Simulation summary

Within r²SCAN+rVV10, K<sub>3</sub>TlPa<sub>2</sub>Se<sub>6</sub> (potassium thallium protactinium selenide) (No. 12) is found to have a magnetic moment per atom of 0.00 μB/atom.

Within r2SCAN meta-GGA, Zr<sub>2</sub>Au<sub>3</sub>Al intermetallic (No. 69) is found to have a Zr 4d projected DOS at the Fermi level (states/eV per Zr atom) of 0.90, an Au 5d projected DOS at the Fermi level (states/eV per Au atom) of 0.091 and an Al 3p projected DOS at the Fermi level (states/eV per Al atom) of 0.38.

Nb5C4N (R3m) was studied in r2SCAN meta-GGA, where its G equals 186 GPa and its elastic modulus (E) equals 466 GPa.

C6H20N3O8P (P21) was studied in r2SCAN meta-GGA, where its r2SCAN E<sub>g</sub> w/o SOC equals 5.15 eV.

CsYCuBr5 (C2/c) was studied in r²SCAN+rVV10, where its main component V<sub>zz</sub> of the EFG tensor at Cu equals -1.19 ×10²¹ V/m², its electric field gradient asymmetry η at the copper nucleus equals 0.41, its Cu NQCC (absolute value) equals 6.35 MHz and its highest nuclear quadrupole resonance frequency of copper equals 3.26 MHz.

Eu<sub>2</sub>MgNpO<sub>6</sub> (europium magnesium neptunium oxide) (No. 2) was studied in r2SCAN meta-GGA, where its volume per atom equals 13.5 Å3/atom.

Sn<sub>4</sub>(PO<sub>4</sub>)<sub>3</sub> (No. 173) was studied in r2SCAN meta-GGA, where its absolute difference between majority- and minority-spin VBM energies equals 0.09 eV and its spin splitting between the conduction band edges equals 3.10 eV.

Sr(SH)<sub>2</sub>·2H<sub>2</sub>O (No. 12) was studied in r²SCAN+rVV10, where its average Sr Bader charge equals 1.63 e, its average O Bader charge equals -1.26 e, its average H Bader charge equals 0.37 e and its average S Bader charge equals -0.66 e.

AgMn(PO<sub>4</sub>)<sub>2</sub> (No. 14) (temperature: 300) was studied in r²SCAN+U (remark: without scattering by spins), where its largest eigenvalue of κ<sub>lat</sub> (r2SCAN+U, phonon BTE, T = 300 K) equals 7.51 W/(m K), its directionally averaged isotopically pure lattice thermal conductivity κ<sub>lat</sub> at 300 K from the Boltzmann transport equation with r²SCAN+U equals 5.95 W/(m K), its lattice thermal conductivity along the a axis at 300 K from the Boltzmann transport equation with r2SCAN+U equals 5.61 W/(m K), its lattice contribution to the thermal conductivity along b at 300 K (Peierls–Boltzmann equation, r2SCAN with a Hubbard U correction) equals 7.51 W/(m K) and its lattice thermal conductivity along the c axis at 300 K (BTE, r2SCAN+U) equals 4.42 W/(m K).

Na2U2S5 (Cmce) was studied in r2SCAN meta-GGA, where its formation enthalpy equals -1.70 eV/atom.

LaCoPO (No. 129) was studied in r2SCAN meta-GGA, where its 450 nm reflectance equals 28 %, its 550 nm reflectance equals 34 %, its 633 nm reflectance equals 39 % and its 650 nm reflectance equals 40 %.

Within GGA-PBEsol, ScFe<sub>4</sub>As<sub>2</sub> (scandium iron arsenide) (No. 136) is found to have a volume per atom of 12.8 Å3/atom.

MgInCrO<sub>4</sub> (magnesium indium chromium oxide) (No. 91) was studied in r²SCAN+U, where its G equals 64.8 GPa, its elastic modulus (E) equals 173 GPa, its transverse contraction ratio equals 0.34, its ρ equals 5.34 g/cm3, its bulk modulus (K) equals 177 GPa and its universal elastic anisotropy (A<sub>U</sub>) equals 1.2.

An O atom occupying a Bi lattice site in Ba<sub>2</sub>CaBi<sub>2</sub> intermetallic (No. 36) (at (0, 0.18, 0.74), Wyckoff 4a) was studied in r²SCAN+rVV10 with HSE06 band edges, where its photoluminescence linewidth at 300 K for recombination of a valence-band hole with the defect in charge state 0 equals 0.34 eV.

Within HSE06 + spin-orbit coupling, electrons in BiGaZrO5 (C2/c) is found to have a 900 K Seebeck coefficient when doped to 1e+18 carriers per cubic centimeter of -738 uV/K, a 900 K Seebeck coefficient when doped to 1e+19 carriers per cubic centimeter of -540 uV/K, a 900 K Seebeck coefficient when doped to 1e+20 carriers per cubic centimeter of -342 uV/K and a 900 K Seebeck coefficient when doped to 1e+21 carriers per cubic centimeter of -150 uV/K.

Within r2SCAN meta-GGA, Cs<sub>2</sub>LuF<sub>5</sub> (cesium lutetium fluoride) (No. 12) is found to have an effective electron mass at 10° to the ab-plane normal of 0.46 m_0, an electron m* (∥ b) of 0.47 m_0 and an effective electron mass at 10° to the a direction of 0.50 m_0.